hybrid DFT (HSE06) run on lutetium tantalum oxide LuTaO4 (P2/c), +1.6% uniaxial deformation along [010] finished: lowest ω_opt(Γ) (< 0 if imaginary) = 92.41 cm^-1
DFT (r2SCAN) run on LiC2S2 (C2/m) finished: lowest ω_opt(Γ) (< 0 if imaginary) = 53.33 cm^-1
DFT (PBEsol) run on W-Pt-Cu compound WPtCu (P4/nmm), under biaxial strain of +2% in the (110) plane finished: lowest ω_opt(Γ) (< 0 if imaginary) = 51.96 cm^-1
PET-MAD-S 1.6 (machine-learned potential) run on Zr-Hf-Sn compound ZrHfSn (P4/nmm) finished: lowest ω_opt(Γ) (< 0 if imaginary) = 80.70 cm^-1
PET-OMat-S (machine-learned potential) run on Ga4Al2N4SbP (Cm), under biaxial strain of -1.5% in the (100) plane finished: lowest ω_opt(Γ) (< 0 if imaginary) = 108.0 cm^-1
DFT (r2SCAN) run on AlB2-type ScB2 (P6/mmm), -1.5% uniaxial deformation along [0001] finished: lowest ω_opt(Γ) (< 0 if imaginary) = 433.6 cm^-1
DFT (r2SCAN) run on Cu3AsTe2Se2 (C2) finished: lowest ω_opt(Γ) (< 0 if imaginary) = 59.46 cm^-1
DFT (PBEsol) run on Sr4CoAg3 (R-3m) (remark: not the ground state) finished: lowest ω_opt(Γ) (< 0 if imaginary) = 47.40 cm^-1